Calculated properties

[DFT-r2SCAN] CaRuO4 in No. 60, 300 K: frequency at 50% cumulative lattice thermal conductivity for 100 nm grains = 70 cm⁻¹, frequency at 90% cumulative lattice thermal conductivity for 100 nm grains = 224 cm⁻¹
[r²SCAN+U] ZnFe2F6 in No. 136, 300 K: frequency at 50% cumulative lattice thermal conductivity for 100 nm grains = 88 cm⁻¹, frequency at 90% cumulative lattice thermal conductivity for 100 nm grains = 198 cm⁻¹
[r²SCAN+U] Y2MgMnO6 in No. 14, 600 K: frequency at 50% cumulative lattice thermal conductivity for 100 nm grains = 88 cm⁻¹, frequency at 90% cumulative lattice thermal conductivity for 100 nm grains = 337 cm⁻¹
[r²SCAN+rVV10] BaSr2As4 in No. 43, 300 K: frequency at 50% cumulative lattice thermal conductivity for 100 nm grains = 38 cm⁻¹, frequency at 90% cumulative lattice thermal conductivity for 100 nm grains = 91 cm⁻¹